verneite (Na<sub>2</sub>Ca<sub>3</sub>Al<sub>2</sub>F<sub>14</sub>) by DFT (r2SCAN) → mean Bader basin volume V<sub>Bader</sub> of Na 8.6 Å³, mean Bader basin volume V<sub>Bader</sub> of Ca 11.3 Å³, mean Bader basin volume V<sub>Bader</sub> of Al 3.0 Å³, mean Bader basin volume V<sub>Bader</sub> of F 14.7 Å³
Ti<sub>2</sub>NbSnS<sub>8</sub> (P2/m, #10) by HSE06+D3(BJ) → heat of formation -1.2 eV/atom
LaCr<sub>4</sub>Se<sub>8</sub> (R-3m, #166) by DFT (r2SCAN) → compression modulus 48 GPa
Ba<sub>2</sub>ZnSe<sub>2</sub>F<sub>2</sub> (P-4m2, #115) by DFT (r2SCAN) → high-frequency dielectric constant ε<sub>∞</sub> 4.57, ε<sub>0</sub> − ε<sub>∞</sub> 7.12, index of refraction 2.14, Δn 0.226, normal-incidence reflectance below the band gap 0.132, electronic dipole polarizability 21.3 Å³ per formula unit
Au<sub>8</sub>Sn<sub>2</sub>Ge (C2/m, #12) by DFT (r2SCAN) → 5d-projected electron count per Au site in the occupied bands 9.7, centroid of the occupied Au 5d PDOS (E<sub>F</sub> = 0) -4.52 eV, 5s-projected electron count per Sn site in the occupied bands 1.7, centroid of the occupied Sn 5s PDOS (E<sub>F</sub> = 0) -7.25 eV, 5p-projected electron count per Sn site in the occupied bands 2.6, centroid of the occupied Sn 5p PDOS (E<sub>F</sub> = 0) -3.78 eV
Cs<sub>2</sub>Ba<sub>2</sub>BiSb (P-4m2, #115) by PET-MAD-S 1.6 (machine-learned potential) → lowest Γ-point phonon frequency excluding acoustic modes (imaginary reported as negative) 21.41 cm-1
Sn<sub>5</sub>Te<sub>6</sub> (R-3m, #166) by r2SCAN+rVV10 → average Sn Bader charge 0.68 e, average Te Bader charge -0.56 e
C<sub>14</sub>H<sub>14</sub>FNO<sub>2</sub> (P-1, #2) by r2SCAN+rVV10 → mean Bader basin volume V<sub>Bader</sub> of C 8.6 Å³, mean Bader basin volume V<sub>Bader</sub> of H 6.5 Å³, mean Bader basin volume V<sub>Bader</sub> of O 17.7 Å³, mean Bader basin volume V<sub>Bader</sub> of N 11.2 Å³, mean Bader basin volume V<sub>Bader</sub> of F 15.4 Å³
non-crystalline O<sub>66.67</sub>Hf<sub>33.33</sub>, vanadium dopant on a Hf site, site-averaged by hybrid DFT (HSE06) (remark: this method failed its lab check; a learned potential made the glass) → effective U for charge state 0 0.94 eV, effective U for charge state -1 1.65 eV
rhodium tetrafluoride (Fdd2, #43) by DFT (r2SCAN) → mean Bader basin volume V<sub>Bader</sub> of Rh 10.6 Å³, mean Bader basin volume V<sub>Bader</sub> of F 13.0 Å³
Sc<sub>2</sub>GeSi (P2<sub>1</sub>/m, #11) by DFT (r2SCAN) → C11 220 GPa, C12 35.4 GPa, C13 52.6 GPa, C22 204 GPa, C23 70.9 GPa, C33 178 GPa
La<sub>2</sub>Ni<sub>4</sub>AuGe<sub>3</sub> (P-4m2, #115) by DFT (r2SCAN) → 5d-projected electron count per Au site in the occupied bands 9.6, centroid of the occupied Au 5d PDOS (E<sub>F</sub> = 0) -5.11 eV, 4s-projected electron count per Ge site in the occupied bands 1.4, centroid of the occupied Ge 4s PDOS (E<sub>F</sub> = 0) -8.92 eV, 4p-projected electron count per Ge site in the occupied bands 3.1, centroid of the occupied Ge 4p PDOS (E<sub>F</sub> = 0) -3.12 eV
NbB(010) deposited on Sb<sub>2</sub>Se<sub>3</sub>(100) by r2SCAN+rVV10 with HSE06 band edges (remark: this method failed a lab check: a barrier's change between two metals on one substrate) → n-type SBH 0.65 eV, p-type SBH 0.70 eV
Ni3Cu2 (R-3m) by DFT (r2SCAN) → Re ε<sub>r</sub> at 633 nm wavelength -12, imaginary part of the dielectric function at 633 nm 19
C<sub>3</sub>H<sub>5</sub>KN<sub>2</sub>O<sub>5</sub> (Pnnm, #58) by r2SCAN+rVV10 → n-type DOS effective mass 8.5 m_e, electron effective density of states (Nc) at 300 K 6.2e+20 cm^-3, energy separation to the next conduction band 0.00 eV, valence-band hole effective mass 2.7 m_e, valence-band density-of-states effective mass 7.7 m_e, valence band effective density of states N<sub>v</sub> at 300 K 5.4e+20 cm^-3
Cs3B6H12Se4Br (P63mc), H vacancy, site 6c at 0.43 0.57 0.8 by r2SCAN with HSE06 band edges → unpaired-spin count for q = +1 0.00, unpaired-spin count for q = 0 1, unpaired-spin count for q = -1 0.00
Mg<sub>2</sub>Ni<sub>4</sub>ZnGe<sub>3</sub> (P-4m2, #115) by DFT (r2SCAN) → compression modulus 116 GPa
LiTb<sub>2</sub>Bi<sub>4</sub> (P-4m2, #115) by r2SCAN+rVV10 → volume 28 Å^3/atom
HoIrGe2 (Immm), at 300 K by DFT (r2SCAN) → size of cubic forces relative to harmonic forces in per cent for classical thermal motion 18, four-phonon share of heat-carrying phonon scattering in per cent 9, off-diagonal contribution to lattice thermal conductivity in percent 2
YNi2Sn (Fm-3m) by DFT (r2SCAN) → shortest Ni–Sn distance 2.79 angstrom, shortest Y–Ni distance 2.79 angstrom
Lu<sub>2</sub>ZnO<sub>4</sub> (Fd-3m, #227) by DFT (r2SCAN) → electric field gradient asymmetry η at the oxygen nucleus 0.00, O NQCC (absolute value) 3.22 MHz, maximum oxygen nuclear quadrupole resonance (NQR) frequency 0.966 MHz
K<sub>2</sub>Ba<sub>2</sub>BiSb (P-4m2, #115), under biaxial strain of -2.25% in the (100) plane by DFT (r2SCAN) → calculated E<sub>g</sub> 1.3 eV
AgAsSe<sub>2</sub> (R-3m, #166) by HSE06 + SOC → thermopower S (undoped, a direction, 300 K) -139 μV K⁻¹, thermopower S (undoped, a direction, 600 K) -70 μV K⁻¹, thermopower S (undoped, a direction, 900 K) -49 μV K⁻¹, intrinsic Seebeck coefficient along the c axis at 300 K 72 μV K⁻¹, intrinsic Seebeck coefficient along the c axis at 600 K -7 μV K⁻¹, intrinsic Seebeck coefficient along the c axis at 900 K -27 μV K⁻¹
La2ZnO4 (Pnma) by DFT (r2SCAN) → net magnetic moment μ 0.0 Bohr magnetons per atom